{"compound": "orthorhombic Au8In2Ge", "space_group": "Immm, No. 71", "method": "r2SCAN", "calculated energy band gap [eV]": 0.00}
{"compound": "tetragonal AgBGeSe4", "space_group": "I-4, No. 82", "method": "r2SCAN", "remark": "doubtful", "electron effective mass [mₑ]": 0.20}
{"compound": "tetragonal BaNi2Ge2(103)", "space_group": "I4/mmm, No. 139", "system": "NM calculation", "method": "r2SCAN", "E_vac − E_F [eV]": 3.24}
{"compound": "rhombohedral Cs4Pm3TbSe8", "space_group": "R-3m, No. 166", "method": "r²SCAN+rVV10 shifted to the HSE06 gap", "index of refraction at 589 nm for light polarized perpendicular to the c-axis": 2.50, "n_c(589 nm)": 2.37}
{"compound": "C10H14CuO4", "space_group": "P21/c", "method": "r²SCAN+rVV10", "effective hole mass parallel to b [mₑ]": 11, "hole effective mass at 3° from the a* axis [mₑ]": 22}
{"compound": "orthorhombic GeSi5", "space_group": "Imm2, No. 44", "method": "PBEsol", "V/N [Å³/atom]": 20.4}
{"compound": "OsO4", "space_group": "I-42m", "method": "HSE06+BSE", "lowest dipole-allowed exciton energy [eV]": 2.601}
{"compound": "orthorhombic BaAg2SiS4", "space_group": "I222, No. 23", "method": "r2SCAN", "density-of-states mass of conduction electrons [mₑ]": 0.30, "effective density of states in the conduction band at 300 K [cm⁻³]": 4.1e+18, "spacing of the two lowest CBs [eV]": 1.32, "valence-band hole effective mass [mₑ]": 0.49, "m_h* (DOS) [mₑ]": 0.49, "N_v at 300 K [cm⁻³]": 8.5e+18}
{"compound": "monoclinic Ag5In2Ga2", "space_group": "C2/m, No. 12", "method": "r2SCAN", "elastic tensor component C46 [GPa]": -12.6}
{"compound": "Gd5Ir2", "space_group": "C2/c", "method": "r2SCAN", "bandgap calculated with spin–orbit coupling (SOC) [eV]": 0.00}
{"compound": "trigonal SrCaMgCl6", "space_group": "P-31c, No. 163", "method": "r²SCAN+rVV10 shifted to the HSE06 gap", "index of refraction at 589 nm for light polarized perpendicular to the c-axis": 1.70, "n_c(589 nm)": 1.68}
{"compound": "InSbS", "space_group": "C2/m", "method": "r²SCAN+rVV10", "per cent change in a-axis length for a unit-cell volume change of 1 per cent": 0.39, "relative change in lattice constant b (%) for a volume expansion of 1%": 0.11, "percent expansion of the c axis for 1% volume expansion": 0.41}
{"compound": "tetragonal CaAg2ZrF8", "space_group": "I-4, No. 82", "method": "r2SCAN", "dimensionless Fröhlich coupling strength for electrons": 5.56, "mean energy of the longitudinal polar phonons [meV]": 32}
{"compound": "I4/mmm Sr2TiO4(110) on I-42d CuGaSe2(101)", "method": "r²SCAN+rVV10", "W_sep [J/m²]": 1.12, "shortest interatomic distance across the interface [Å]": 1.87, "interfacial dipole shift [eV]": -1.86}
{"compound": "orthorhombic TiMo", "space_group": "Cmmm, No. 65", "method": "PBEsol", "remark": "without LO-TO splitting", "highest Γ-point phonon frequency [cm-1]": 237}
{"compound": "tetragonal Hf2Ag", "space_group": "I4/mmm, No. 139", "system": "dilute As dopant", "method": "r2SCAN", "remark": "it replaces Ag", "enthalpy of solution at saturation [eV]": 1.23, "volume change [Å³ per solute atom]": -1.3}
{"compound": "Heusler MgNi2In(100)", "system": "terminated by half a layer of Ni over MgIn", "method": "r2SCAN", "half the trace of the surface stress tensor (tensile positive) [N/m]": -0.5}
{"compound": "LiIO3", "space_group": "P63", "system": "at 5 GPa", "expt.": "LiIO3 (P63) at ambient pressure: thermal conductivity = 0.65 W/(m K) (along c, 300 K); LiIO3 (α, P63) at ambient pressure: thermal conductivity = 1.27 W/(m K) (single crystal, in the basal plane), thermal conductivity = 0.65 W/(m K) (single crystal, along c)", "method": "PBEsol", "lowest q = 0 optical phonon frequency ν_opt (minus sign if imaginary) [cm-1]": 150.4, "mean phonon thermal conductivity κ_ph at a temperature of 300 K [W/(m K)]": 4.480, "basal-plane (⊥ c) lattice thermal conductivity at T = 300 K [W/(m K)]": 4.191, "lattice contribution to the c-axis thermal conductivity at 300 K [W/(m K)]": 5.060, "isotropic average of the lattice thermal conductivity tensor at 300 K in the absence of isotopic disorder [W/(m K)]": 4.488}
{"compound": "hexagonal CsKPdGe2", "space_group": "P-6m2, No. 187", "system": "-1% biaxial strain parallel to (10-10)", "method": "r2SCAN", "lowest q = 0 optical phonon frequency ν_opt (minus sign if imaginary) [cm-1]": 11.03}
{"compound": "TaMoW6", "space_group": "Cmmm", "method": "r2SCAN", "theoretical density [g/cm3]": 17.82, "mean nearest-neighbor separation [Å]": 2.749, "unit-cell edge length a [Å]": 6.361, "lattice parameter b [Å]": 8.983, "c lattice constant [Å]": 4.501, "avg. NN distance at the Mo site (8 neighbors) [Å]": 2.749}
{"compound": "monoclinic CuAlSeS", "space_group": "Cc, No. 9", "method": "r²SCAN shifted to the HSE06 gap", "n_c(589 nm)": 2.56, "refractive index along the b axis at 589 nm": 2.59, "refractive index n at 589 nm for polarisation normal to (100)": 2.61}
{"compound": "monoclinic Li4BeBr6", "space_group": "Cc, No. 9", "method": "r²SCAN+rVV10", "formation enthalpy [eV/atom]": -1.56}
{"compound": "cubic Y4Rh7Si6", "space_group": "Im-3m, No. 229", "method": "r2SCAN", "CIELAB lightness L*": 77, "a*": 0.00, "color parameter b*": 5, "C*": 6}
{"compound": "tetragonal ZrMnNi6", "space_group": "P4/mmm, No. 123", "method": "r2SCAN", "real permittivity ε′ at 633 nm": 3.2, "ε″(633 nm)": 34}
{"compound": "hexagonal Nd3UO6Cl3", "space_group": "P63/m, No. 176", "method": "r²SCAN+rVV10", "theoretical density [g/cm3]": 6.91, "formation energy ΔE_cp relative to the most competing phases [meV/atom]": -26}
{"compound": "orthorhombic ScRuB2(101)", "space_group": "Pnma, No. 62", "method": "r2SCAN", "E_vac − E_F [eV]": 2.94}
{"compound": "rhombohedral TiSeHBr", "space_group": "R3m, No. 160", "method": "HSE06+D3(BJ)", "calculated minimum direct energy gap [eV]": 2.164}
{"compound": "tetragonal Zn2SiTe4", "space_group": "I-42m, No. 121", "system": "T = 600 K", "method": "r²SCAN+rVV10", "κ_L ∥ a (within one 100 nm grain) [W/(m K)]": 1.4, "b-axis lattice thermal conductivity of a single 100 nm grain [W/(m K)]": 1.4, "κ_L along c in a single 100 nm grain [W/(m K)]": 2.1}
{"compound": "hexagonal Ca2AuZn2Sb3", "space_group": "P63/mmc, No. 194", "system": "external pressure of 0.5 GPa", "method": "PBEsol", "unit-cell edge length a [Å]": 4.528, "c lattice constant [Å]": 22.39, "theoretical density [g/cm3]": 6.460, "mean nearest-neighbor separation [Å]": 2.807, "avg. NN distance at the Ca site (12 neighbors) [Å]": 3.367}
{"compound": "monoclinic FrKAuSb", "space_group": "P21/m, No. 11", "method": "r²SCAN+rVV10", "formation enthalpy [eV/atom]": -0.58}
{"compound": "monoclinic C8H6N6NiZn", "space_group": "C2/c, No. 15", "method": "r²SCAN+rVV10", "n(N 2p) per atom summed over filled states": 3.7, "band center ε_2p − E_VBM of occupied N states [eV]": -3.67, "n(H 1s) per atom summed over filled states": 0.6, "band center ε_1s − E_VBM of occupied H states [eV]": -5.37}
{"compound": "TaFeRh2", "space_group": "P4/mmm", "method": "r2SCAN", "net magnetization [Bohr magnetons per atom]": 0.68}